Computed values

r2SCAN predicts that Sc₂OSe₂ (C2/m) has an effective mass of electrons of 1.30 m_e. r2SCAN gives the scandium molybdenum carbide Sc₂Mo₂C₃ (C2/m) an unscreened free-electron (Drude) plasma energy of 2.69 eV, an unscreened plasma energy (minimum over polarisation directions) of 2.12 eV, a lowest volume plasmon energy E_p of 19.44 eV, a solar absorptivity of the opaque material of 49 %, a visible transmittance T_vis at a film thickness of 10 nm of 26 % and a bandwidth of hyperbolic dispersion of 0.00 eV. PET-OMat-S (machine-learned potential) predicts that SrCa2Cd (P4mm) has a minimum optical phonon frequency ω_min at the Γ point (imaginary modes negative) of 70.25 cm-1. r2SCAN+rVV10 gives melt-quenched amorphous (HfO₂)₀.₇₆(GeO₂)₀.₂₄ (remark: a learned potential made the glass) a Cahill–Pohl κ_min at room temperature of 0.87 W/m-K, a Cahill minimum lattice thermal conductivity κ_min at high temperature of 0.96 W/m-K, a longitudinal sound velocity v_l of 4.57 km/s and a shear-wave velocity V_S of 2.43 km/s. r2SCAN predicts that ZnCm₂(SO₄)₂(TeO₃)₂ (P1̄) has a total magnetic moment of 0.00 μB per formula unit. r2SCAN predicts that the (100) surface of NiGaGe (F-43m) (ending in half a plane of Ni over GaGe) has a surface formation energy of 1.49 J/m2. PBE gives rhodochrosite (MnCO₃) (R3̄c) a spin moment at the Mn site of 4.20 μB. Experimentally, it has an ordered moment of 5 μB (calcite, for Mn). r2SCAN+rVV10 gives the lithium bismuth tin chloride LiBiSnCl₆ (P3̄1c) a computed min. direct gap (incl. SOC) of 1.85 eV. r2SCAN+rVV10 predicts that a neutral missing chlorine atom (next to 1 Mg and 2 Mn) in magnesium manganese chloride MgMn₂Cl₆ (C2/m) (36-atom cell, from the pure elements) (remark: not the ground state) has a defect formation energy of 4.80 eV. r2SCAN+rVV10 gives TaTeCl9 (P-1) an E_f of -1.27 eV atom⁻¹. PBEsol gives the zirconium tungsten silicide ZrWSi (P6̄2m) a magnetic moment per atom of 0.00 Bohr magnetons per atom. r2SCAN+U predicts that Ba₁₀AgAuV₆O₂₄ (P3̄) has a shear modulus of elasticity of 27 GPa and an E-modulus of 71 GPa. r2SCAN gives intermetallic TmNi₄Au (F4̄3m) a DOS(E_F) of 0.85 per eV per atom. CHGNet 0.3.0 (machine-learned potential) gives zinc-blende InP (+2% biaxial strain in the (110) plane) a minimum optical phonon frequency ω_min at the Γ point (imaginary modes negative) of 176.1 cm-1. r2SCAN + spin-orbit coupling gives p-type conduction in cubic BaZrO₃ a (PF/τ)_max (300 K) of 35 ×10¹⁰ W/(m K² s), a (PF/τ)_max (600 K) of 67 ×10¹⁰ W/(m K² s) and a (PF/τ)_max (900 K) of 92 ×10¹⁰ W/(m K² s). r2SCAN gives intermetallic Zr₃Ru₄In (R3̄m) an absorptive part of the interband relative permittivity at 3 eV of 21 and an absorptive part of the interband relative permittivity at 5 eV of 14. r2SCAN predicts that HfNiAu (I4mm) has a phonon energy ħω below which 50% of the resistivity ρ(77 K) arises of 14 meV. r2SCAN+U predicts that FeIn(BO₃)₂ (R3̄) has a ρ of 4.91 g cm⁻³ and a decomposition energy ΔE_d (compound minus competing phases) of 3 meV per atom. r2SCAN gives the praseodymium scandium germanide PrScGe (I4/mmm) an absorption cross section per unit volume of a small sphere in water from 400 to 700 nm of 16 μm²/μm³ and an absorption cross section per unit volume of a small sphere in water from 700 to 1350 nm of 4.4 μm²/μm³. r2SCAN+U+rVV10 gives Sn2VO5 (P21/c) a maximum magnetic moment on an individual atom of 1.50 μB, a magnetisation μ_0M of 0.00 T and a FM stabilisation energy against the most favourable competing order of -3 meV per magnetic atom. r2SCAN predicts that intermetallic YSc₅Al₃ (P6₃/mcm) has a magnetic moment per atom of 0.23 Bohr magnetons per atom. r2SCAN predicts that the magnesium sulfide MgS (Pmmn) has a minimum optical phonon frequency ω_min at the Γ point (imaginary modes negative) of 60.34 cm-1, an isotropic average of the lattice thermal conductivity tensor at room temperature of 11.77 W/m-K and an average κ_L at room temperature (isotopically pure) of 12.09 W/m-K. r2SCAN+rVV10 gives the sodium lithium gadolinium bromide Na₂LiGdBr₆ (R3) a magnetisation μ_0M of 0.28 T. optB88-vdW gives the iron cobalt arsenide FeCoAs (P31m) a DOS near E_F (about ±0.4 eV) of 0.943 states/eV per atom, a spin polarization P close to the Fermi level of -57.33 % and a maximum site-projected spin moment of 2.067 μB.